{"formula": "AlSe", "sg": "Fm-3m", "xc": "LDA", "unit cell volume [Å³]": 154.5, "number of formula units Z": 4}
{"formula": "magnesium strontium fluoride (MgSrF2)", "sg": "No. 166", "xc": "r2SCAN+rVV10", "cell volume V (hexagonal axes, 12 atoms) [Å³]": 225.1}
{"formula": "strontium zirconium titanium oxide (Sr2ZrTiO6)", "sg": "No. 12", "xc": "SevenNet-0 (machine-learned potential)", "unit-cell volume (20 atoms) [Å³]": 266.2}
{"formula": "monteponite (CdO)", "xc": "PET-MAD-S 1.6 (machine-learned potential)", "volume of the unit cell (8 atoms) [Å³]": 104.1}
{"formula": "BaB2SiTe6", "sg": "No. 1", "xc": "PET-MAD-S 1.6 (machine-learned potential)", "volume of the conventional unit cell [Å³]": 292.5, "number of atoms in the cell": 10}
{"formula": "MoSSe", "sg": "No. 187", "xc": "PBE+D3(BJ)", "cell volume V [Å³]": 110.6, "number of atoms in the cell": 6}
{"formula": "HfVSn2O8", "sg": "Immm", "xc": "HSE06", "conventional cell volume (24 atoms) [Å³]": 278.2, "volume per atom [Å³]": 11.59}
{"formula": "Ag2HgGeSe4", "sg": "No. 31", "xc": "MACE-MPA-0 (machine-learned potential)", "unit cell volume [Å³]": 442.2, "number of formula units Z": 2, "volume per atom [Å³]": 27.64}
{"formula": "chalcopyrite CuGaSe2", "sg": "No. 122", "xc": "PBE+D3", "conventional cell volume (16 atoms) [Å³]": 353.7}
{"formula": "SrCuO2", "sg": "Cmcm", "xc": "PET-MAD-S 1.6 (machine-learned potential)", "unit cell volume [Å³]": 228.0, "number of atoms in the cell": 16}
{"formula": "YInO2S", "sg": "No. 99", "xc": "PET-OMAD-S (machine-learned potential)", "volume of the unit cell (Z = 1) [Å³]": 87.30}
{"formula": "LaSO", "sg": "Cmce", "xc": "PBEsol", "unit cell volume [Å³]": 454.1, "number of atoms in the cell": 24, "volume per atom [Å³]": 18.92}
{"formula": "SrMnCl5", "sg": "C2/c", "xc": "r2SCAN+U+rVV10", "unit-cell volume [Å³]": 743.4, "number of atoms in the cell": 28}
{"formula": "Zn2Ni2PdPtO8", "sg": "No. 17", "xc": "r2SCAN+U", "cell volume V [Å³]": 303.8, "number of atoms in the cell": 28}
{"formula": "Ti4Mo4C3N", "sg": "No. 107", "xc": "MACE-MPA-0 (machine-learned potential)", "unit cell volume (Z = 2) [Å³]": 292.3}
{"formula": "Zn5S3SeTe", "sg": "R3m", "xc": "r2SCANh", "unit cell volume (hexagonal axes) [Å³]": 656.4, "number of formula units Z": 3, "volume per atom [Å³]": 21.88}
{"formula": "Hf2Mo3 intermetallic", "sg": "No. 166", "xc": "MACE-MPA-0 (machine-learned potential)", "volume of the unit cell (hexagonal axes) [Å³]": 266.6, "number of formula units Z": 3}
{"formula": "CdSn3Zn2O6", "sg": "P4mm", "xc": "rev-vdW-DF2", "cell volume (12 atoms) [Å³]": 206.4}
{"formula": "C2N2Te3", "sg": "No. 62", "xc": "LDA", "unit-cell volume [Å³]": 659.9, "number of formula units Z": 4}
{"formula": "Ca4BiTe2Br", "sg": "No. 139", "xc": "LDA", "unit cell volume [Å³]": 476.1, "number of atoms in the cell": 16}
{"formula": "Sc3Ni4Al", "sg": "R-3m", "xc": "r2SCAN", "volume of the conventional unit cell (hexagonal axes, 24 atoms) [Å³]": 349.7}
{"formula": "thallium gallium aluminum antimonide (TlGa4AlSb6)", "sg": "No. 156", "xc": "r2SCAN", "conventional cell volume (Z = 1) [Å³]": 363.4}
{"formula": "InGaAl10N10As2", "sg": "P1", "xc": "MACE-MPA-0 (machine-learned potential)", "unit cell volume [Å³]": 307.2, "number of atoms in the cell": 24}
{"formula": "vanadium hafnium tantalum silicide (VHf2TaSi4)", "sg": "No. 47", "xc": "r2SCAN", "volume of the unit cell (Z = 1) [Å³]": 126.0}
{"formula": "copper zirconium selenide (Cu2ZrSe3)", "sg": "No. 12", "xc": "r2SCAN", "volume of the conventional unit cell (24 atoms) [Å³]": 509.5}
{"formula": "Cd3SSe2", "sg": "No. 119", "xc": "r2SCAN", "unit cell volume (Z = 2) [Å³]": 332.6}
{"formula": "cadmium zinc selenide (CdZnSe2)", "sg": "No. 156", "xc": "PBE", "volume of the unit cell [Å³]": 106.6, "number of formula units Z": 1}
{"formula": "barium platinum arsenide (BaPt2As)", "sg": "No. 122", "xc": "LAK", "cell volume (16 atoms) [Å³]": 460.9}
{"formula": "KSr2AsCl2", "sg": "No. 187", "xc": "PBE", "cell volume V [Å³]": 195.6, "number of atoms in the cell": 6}
{"formula": "NbRu3Al2", "sg": "Cmmm", "xc": "PBEsol", "unit cell volume (Z = 2) [Å³]": 167.7}
{"formula": "Mg3RuNi2In3 intermetallic", "sg": "No. 189", "xc": "optPBE-vdW", "unit cell volume [Å³]": 161.3, "number of atoms in the cell": 9}
{"formula": "Ir3Ge", "sg": "I4/mcm", "xc": "PBEsol", "conventional cell volume [Å³]": 226.0, "number of atoms in the cell": 16}